Bi2CeCs3S6 (C2/m) by r2SCAN+rVV10 -> volume 30.6 Å³ per atom
Fm-3m NbN (100)/P42/mnm TaO2 (110) interface by r2SCAN+rVV10 -> work of separation 1.71 J/m², shortest distance across 2.03 Å